Computed values

At the r2SCAN+rVV10 level, a neutral O monovacancy (VO) in BaBi2O4 (C2/m, monoclinic) (oxygen chemical potential at its upper limit) shows a defect formation energy of 3.6 eV.
According to DFT-r2SCAN, a neutral Mg-on-Zn antisite (MgZn) (site 1 of 2) in ordered Mg0.5Zn1.5SiO4 (C2, monoclinic) (28-site supercell, all Δμ = 0 relative to the elemental phases) has a defect formation energy of -2.8 eV.
According to DFT-PBEsol, a neutral Pt vacancy in Pt6Ga8Si (R-3) (30-atom cell, from the pure elements) has a defect formation energy of 1.9 eV.
At the DFT-r2SCAN level, a neutral Si self-interstitial (Si_i) in O8Si3Zn2 (C2/m, monoclinic) (39-site supercell, all Δμ = 0 relative to the elemental phases) shows a defect formation energy of 2.2 eV.
At the DFT-r2SCAN level, a neutral F monovacancy (VF) in FO4SeY (C2/m, monoclinic) (fluorine chemical potential at its upper limit) shows a defect formation energy of 5.0 eV.
According to DFT-r2SCAN, a neutral Cu monovacancy (VCu) in CuPt5 (P4/mmm, tetragonal) (24-atom supercell, Pt-rich conditions) has a defect formation energy of 1.2 eV.
At the r2SCAN+rVV10 level, a neutral Sb monovacancy (VSb) (4-fold site) in Co5Nb4Sb5 (I-4, tetragonal) (28-site supercell, all Δμ = 0 relative to the elemental phases) (remark: doubtful: it includes the strain energy of another functional's geometry) shows a defect formation energy of 5.8 eV.
At the SOGGA level, a neutral La monovacancy (VLa) in CCoLa2Pd (P4/mmm, tetragonal) (30-site supercell, all Δμ = 0 relative to the elemental phases) (remark: doubtful: it includes the strain energy of another functional's geometry) shows a defect formation energy of 3.3 eV.
According to r2SCAN+SOC, a neutral B interstitial (B_i) in Pt3V2 (I4/mmm, tetragonal) (25-atom supercell, Pt-rich conditions) (remark: doubtful: it includes the strain energy of another functional's geometry) has a defect formation energy of 1.0 eV.
At the DFT-r2SCAN level, a neutral Zn vacancy in Cd2ZnTe3 (P1) (36-atom cell, from the pure elements) shows a defect formation energy of 2.7 eV.
At the DFT-PBEsol level, a neutral Ge-on-vanadium antisite (Ge_V) (site 2 of 3) in GeV7 (I4/mmm, tetragonal) (32-atom supercell, Ge-rich conditions) shows a defect formation energy of -1.6 eV.
According to DFT-r2SCAN, a neutral Ga monovacancy (VGa) (site 2 of 2) in ordered In0.5Ga0.5N (Amm2, orthorhombic) (32-site supercell, all Δμ = 0 relative to the elemental phases) has a defect formation energy of 7.3 eV.
At the DFT-HSE06 level, a neutral Mo monovacancy (VMo) (site 2 of 3) in Mo3N6TiZr2 (P312, trigonal) (36-site supercell, all Δμ = 0 relative to the elemental phases) (remark: doubtful: it includes the strain energy of another functional's geometry) shows a defect formation energy of 3.1 eV.
At the r2SCAN+D3(BJ)-ATM level, a neutral As monovacancy (VAs) in AsNaSSe (Cc, monoclinic) (32-site supercell, all Δμ = 0 relative to the elemental phases) (remark: doubtful: it includes the strain energy of another functional's geometry) shows a defect formation energy of 2.0 eV.
At the PET-OMat-S (machine-learned potential) level, a neutral Mg vacancy (site 3 of 3) in Mg5Au4Ge (P4/mmm) (40-atom cell, from the pure elements) shows a defect formation energy of 1.3 eV.
According to DFT-PBEsol, a neutral Pt monovacancy (VPt) in PtSrZn (P4/nmm, tetragonal) (24-site supercell, all Δμ = 0 relative to the elemental phases) has a defect formation energy of 2.0 eV.